DFT results

Crystal, Symmetry, Method, Remark, Result
Al₂HfO₅, "Cmcm, No. 63", GGA-PBEsol, -, cell volume V 352.1 Å³; number of atoms in the cell 32; volume per atom 11.00 Å³
Mn₅CoNi₄, "P4/m, No. 83", GGA-PBEsol, -, volume of the conventional unit cell (10 atoms) 117.4 Å³
Co₃PdCu₂, "P3m1, No. 156", revPBE, -, cell volume V (Z = 1) 74.43 Å³
Ti₃C₂F, "P4̄m2, No. 115", GGA-PBEsol, -, volume of the unit cell 67.50 Å³; number of formula units Z 1
BiSF, "P6₃mc, No. 186", r²SCAN+rVV10, -, volume of the unit cell (6 atoms) 127.8 Å³; volume per atom 21.31 Å³
AlSiP, Cm, HSE, -, volume of the unit cell (Z = 4) 245.8 Å³
Ta₃TiB₄, "Pm3̄m, No. 221", rSCAN, -, volume of the unit cell (8 atoms) 95.30 Å³
Mg₄Pt₃AuAl₂, "C2, No. 5", HISS, -, unit cell volume 353.1 Å³; number of atoms in the cell 20
TiWS₂Se₂, "Cm, No. 8", GFN1-xTB (tight binding), doubtful: it relaxed to a cell whose proportions differ from the given one's by over 8%, unit cell volume 208.3 Å³; number of atoms in the cell 12; volume per atom 17.36 Å³
OsGaAs, "C2/m, No. 12", r²SCAN+rVV10, -, cell volume V 188.5 Å³; number of formula units Z 4
rock-salt SrO, "Fm3̄m, No. 225", GGA-PBEsol, -, conventional cell volume (Z = 4) 134.5 Å³
La2Pd4GeSb3, P-4m2, GGA-PBEsol, -, conventional cell volume (Z = 1) 214.4 Å³; volume per atom 21.44 Å³